Calculated properties

When pseudobrookite CoO<sub>5</sub>Ti<sub>2</sub> is calculated with r²SCAN+U, the magnetic moment is 0.00 μB per formula unit.
When EuLa<sub>3</sub>Po<sub>4</sub> (Pm-3m, no. 221) is calculated with r²SCAN (remark: another spin order may be lower), the total magnetization per formula unit is 7.32 Bohr magnetons.
We ran r²SCAN on 211 MAX phase AlCZr<sub>2</sub> and found that its total magnetic moment is 0.00 μB per formula unit.
We ran r²SCAN on intermetallic Ti<sub>2</sub>MoPb (P4/mmm, no. 123) and found that its magnetic moment is 0.00 μB/formula unit.
We ran r²SCAN+U on Fe<sub>4</sub>O<sub>9</sub>Sb<sub>2</sub> (Pbam, no. 55) and found that its total spin moment per formula unit is 0.00 μB.
We ran r²SCAN on intermetallic Cr<sub>3</sub>Ni<sub>3</sub>Pd (P6<sub>3</sub>/mmc, no. 194) and found that its magnetic moment is 4.95 μB/formula unit.
When the calcium chromium tin oxide Ca<sub>23</sub>CrSn<sub>4</sub>O<sub>32</sub> (P2/m, no. 10) is calculated with r²SCANh (remark: the magnetic order is undecided), the total spin moment per formula unit is 4.00 μB.
When PbOsF6 (R-3) is calculated with HISS (remark: another spin order may be lower), the net magnetic moment is 2.0 μB per formula unit.
When NiRh3Al4 (I4/mmm) is calculated with r²SCAN, the total magnetic moment is 0.00 μB/formula unit.
When Ba<sub>2</sub>N<sub>4</sub>SiTi (Pca2<sub>1</sub>, no. 29) is calculated with r²SCAN, the magnetic moment is 0.00 μB per formula unit.
We ran r²SCAN+rVV10 on koettigite (Zn<sub>3</sub>(AsO<sub>4</sub>)<sub>2</sub>·8H<sub>2</sub>O) and found that its total spin moment is 0.00 μB/formula unit.
When hexagonal Pd<sub>2</sub>Si is calculated with PBE, the total magnetic moment is 0.00 μB per formula unit.